Calculated properties

Na2BaThF8 (C2) by r2SCAN => energy above hull 13 meV/atom, cohesive energy 5.34 eV/atom, density 4.83 g/cm³, formation energy with spin-orbit coupling -3.911 eV/atom
BaCuSeF (P4/nmm) by r2SCAN => energy above hull 0.0 meV/atom, cohesive energy 4.59 eV/atom, density 6.07 g/cm³
CaCr(PO4)2 (C2/m) by r2SCAN+U => energy above hull 13 meV/atom, density 3.34 g/cm³
CsCaH2F (P4/mmm) by r2SCAN => energy above hull 6 meV/atom, cohesive energy 3.25 eV/atom, density 3.39 g/cm³